Computed values

Within r2SCAN meta-GGA, the half-Heusler TaCoSn(110) surface (no spin) is found to have a surface ionization energy of 4.56 eV. the C₁₂H₂₄MgO₂(001) surface in P1̄ (terminated by H₂C over 3 H, from the bulk band edges) was studied in r2SCAN+rVV10, where its surface ionization energy equals 3.91 eV. the Mg₂SiSe₄(100) surface in Pnma was studied in r2SCAN+rVV10, where its surface ionization energy equals 6.30 eV. the CrPSe₃(001) surface in P2₁/m (terminated by PSe over 2 Se, from the bulk band edges) was studied in HSE06 hybrid DFT, where its surface ionization energy equals 5.31 eV.